At the r2SCAN level, Co₂VSc₂ [C2/c, monoclinic] shows a Sc 3d orbital occupancy per atom of 1.8, a barycentre of the filled part of the Sc 3d band referenced to the Fermi energy of -1.88 eV, a V 3d orbital occupancy per atom of 4.0, a barycentre of the filled part of the V 3d band referenced to the Fermi energy of -1.86 eV, a Co 3d orbital occupancy per atom of 7.9 and a barycentre of the filled part of the Co 3d band referenced to the Fermi energy of -2.21 eV. According to r²SCAN+rVV10 with HSE06 band edges, Aea2 Si2CN4(100) on F-43m CdSe(110) has a barrier height for holes going from the film to the substrate of -1.40 eV and a barrier height for electrons going from the substrate to the film of 2.98 eV. According to HSE06, an O self-interstitial (Oᵢ) in Ta₂O₅ glass (⟨…⟩ over sites) (remark: this method missed its lab check; a learned potential made the glass) has a vertical CTL (+1 → 0) vs. VBM of 3.89 eV, an E_C − E_t, vertical transition +1 → 0 of 0.99 eV, a vertical CTL (-1 → -2) vs. VBM of 3.70 eV, an E_C − E_t, vertical transition -1 → -2 of 1.18 eV, a vertical CTL (-2 → -1) vs. VBM of 0.19 eV and an E_C − E_t, vertical transition -2 → -1 of 4.66 eV. At the r²SCAN with HSE06 band edges level, Li substituting for Ca (LiCa) in double perovskite Ca₂NaIO₆ (remark: further charges may be stable) shows a ZPL energy for electron capture by the 0 charge state of 3.29 eV, a d_FC (electron capture, initial charge state 0) of 1.38 eV, a mean phonon energy E_ph for capture of an electron by the 0 charge state of 56 meV, a S (Huang–Rhys, lower bound) for e⁻ capture at q = 0 of 24.8, a classical barrier for nonradiative electron capture in the 0 charge state of 0.66 eV and a PL peak position for radiative electron capture by the 0 charge state of 1.90 eV.